formula, space group, system, theory, result
BiCa2HfO6, R3, -, DFT-r2SCAN, net magnetization 0.0 μ_B/atom
FeMnO3, R-3, -, DFT-r2SCAN, net magnetization 0.2 μ_B/atom
CaF6Ge, Fm-3m, conduction-band electrons, r2SCAN + SOC, Seebeck coefficient at 300 K and a carrier concentration of 1e+18 cm⁻³ -442 uV/K; Seebeck coefficient at 300 K and a carrier concentration of 1e+19 cm⁻³ -249 uV/K; Seebeck coefficient at 300 K and a carrier concentration of 1e+20 cm⁻³ -89 uV/K; Seebeck coefficient at 300 K and a carrier concentration of 1e+21 cm⁻³ -21 uV/K
PbSnTe2, R3m, -, DFT-r2SCAN, ordinary refractive index 4.332; index of refraction for c-polarized light 4.713
AgCl2Li, I-42d, -, TASK, hole effective mass mh* harmonically averaged over directions 4.423 m0
Mg7Y, Fm-3m, -, DFT-r2SCAN, wavelength at the reflectance minimum 510 nm; R_min at the reflectivity dip 63 %
Eu2NiO4, I4/mmm, -, DFT-HSE06, calculated band gap 0.0 eV
C3Cr4Sc2Zn3, C2/c, -, DFT-r2SCAN, maximum spin moment within an atomic sphere 1.43 Bohr magnetons; relative energy of the lowest-lying non-altermagnetic spin structure (lowest altermagnet taken as zero) -10 meV per magnetic atom